Computed values

r²SCAN predicts that Pd8SbSe2 (C2/m) has an interband part of Im ε(ω) at a photon energy of 0.5 eV of 87, an interband part of Im ε(ω) at a photon energy of 0.75 eV of 61, an interband part of Im ε(ω) at a photon energy of 1 eV of 55, an interband part of Im ε(ω) at a photon energy of 1.25 eV of 39, an interband part of Im ε(ω) at a photon energy of 1.5 eV of 27 and an interband part of Im ε(ω) at a photon energy of 2 eV of 15.